DFT results

According to r2SCAN+rVV10 with HSE06 band edges, the hexagonal GaN(10-10)/rhombohedral Sr3P2O8(0001) heterointerface has a valence offset (film less substrate) of 2.73 eV and a conduction offset (film less substrate) of -1.61 eV.

At the r2SCAN+rVV10 with HSE06 band edges level, the cubic SrN2O6(110)/cubic MgAl2O4(110) heterointerface, lattice match 2 shows a valence offset (film less substrate) of -0.885 eV and a conduction offset (film less substrate) of -2.37 eV.

According to r2SCAN+rVV10 with HSE06 band edges, Fm-3m Ar(111) on P63/mmc WSe2(0001) has a valence offset (film less substrate) of -5.86 eV and a conduction offset (film less substrate) of 3.13 eV.

According to r2SCAN+rVV10 with HSE06 band edges, the tetragonal Bi2O2Te(103)/tetragonal InGaP2(100) [zincblende (110)] heterointerface has a valence offset (film less substrate) of 0.36 eV.

At the r2SCAN+rVV10 with HSE06 band edges level, the orthorhombic Sr2Ta2O7(010)/orthorhombic Au2O3(110) heterointerface shows a valence offset (film less substrate) of -1.16 eV and a conduction offset (film less substrate) of 0.699 eV.

According to r2SCAN+rVV10 with HSE06 band edges, the cubic Li2Se(110)/cubic Ge(110) heterointerface, lattice match 2 has a valence offset (film less substrate) of -2.42 eV and a conduction offset (film less substrate) of 0.583 eV.

At the r2SCAN+rVV10 with HSE06 band edges level, the cubic RbAu(110)/cubic RbHgF3(110) heterointerface shows a valence offset (film less substrate) of 2.35 eV and a conduction offset (film less substrate) of 0.31 eV.

At the r2SCAN+rVV10 with HSE06 band edges level, the orthorhombic RuSb2(010)/cubic BaO(100) heterointerface shows a valence offset (film less substrate) of 0.198 eV and a conduction offset (film less substrate) of -2.51 eV.